NbNi3 (space group Pm-3m, No. 221) was studied in GGA-PBEsol, where its magnetic moment equals 0.45 μB per formula unit.

Within rev-vdW-DF2, ZrSe5 (space group Cmcm) is found to have a magnetic moment of 0.00 μB per formula unit.

LaBS3 (space group Pna21, No. 33) was studied in r²SCAN+rVV10, where its magnetic moment equals 0.00 μB per formula unit.

Y3Ge3Si2 (space group P-62m, No. 189) was studied in r²SCAN, where its magnetic moment equals 0.00 μB per formula unit.

Within GGA-PBEsol, Fe2Pt3Ni7 (space group C2/m) (remark: another spin order may be lower) is found to have a magnetic moment of 11.41 μB per formula unit.

Sc6WO12 (space group R-3, No. 148) was studied in r²SCAN, where its magnetic moment equals 0.00 μB per formula unit.

Within r²SCAN, D03 V3Al is found to have a magnetic moment of 0.00 μB per formula unit.

LuCoGe (space group Pnma) was studied in r²SCAN, where its magnetic moment equals 0.00 μB per formula unit.

CoAgCu2 (space group R-3m, No. 166) was studied in rSCAN (remark: another spin order may be lower), where its magnetic moment equals 1.82 μB per formula unit.

Ta3CN (space group P3m1, No. 156) was studied in r²SCAN+rVV10, where its magnetic moment equals 0.00 μB per formula unit.

Within r²SCAN+U+rVV10, MgNi(OH)6 (space group P1) is found to have a magnetic moment of 0.00 μB per formula unit.

Rb2SrHfO4 (space group P2/c, No. 13) was studied in r²SCAN, where its magnetic moment equals 0.00 μB per formula unit.

Within PBEsol+U, MgNiO2 (space group R-3m, No. 166) (remark: other calculations of this phase find no net moment) is found to have a magnetic moment of 2.0 μB per formula unit.

VCo5Pt2 (space group Amm2, No. 38) was studied in r²SCAN, where its magnetic moment equals 7.31 μB per formula unit.

hexagonal BiPO4 (space group P3121) was studied in GGA-PBE, where its magnetic moment equals 0.00 μB per formula unit.

NaCr2O4 (space group Pnma, No. 62) was studied in PBE+U, where its magnetic moment equals 5.00 μB per formula unit.

Within r²SCAN, RuBe2Zn (space group P4/mmm, No. 123) is found to have a magnetic moment of 0.00 μB per formula unit.

Within r²SCAN+D4, V7Se8 (space group P-3m1, No. 164) (remark: the magnetic order is undecided) is found to have a magnetic moment of 2.77 μB per formula unit.

TlBiS4 (space group Pcca, No. 54) was studied in r²SCAN+rVV10, where its magnetic moment equals 0.00 μB per formula unit.

V6MnSi (space group Pm-3, No. 200) was studied in r²SCAN, where its magnetic moment equals 0.11 μB per formula unit.

HgMoAsPSe2 (space group P3m1, No. 156) was studied in r²SCAN+rVV10, where its magnetic moment equals 0.00 μB per formula unit.

Li2UGeSe4 (space group P2/m, No. 10) was studied in r²SCAN, where its magnetic moment equals 0.00 μB per formula unit.

Within HSE, Cs2NaMoF6 (space group Fm-3m) (remark: other calculations of this phase find no net moment) is found to have a magnetic moment of 3.0 μB per formula unit.

Within r²SCAN, EuSeO3 (space group R3m, No. 160) is found to have a magnetic moment of 7.0 μB per formula unit.